| Crystal | Symmetry | Method | Enthalpy of formation [eV/atom] |
|---|---|---|---|
| C19H15NO2S | P-1 | r2SCAN+rVV10 | -0.1 |
| BaMg2PtAu | I4mm | r2SCAN+D3(BJ) | -0.7 |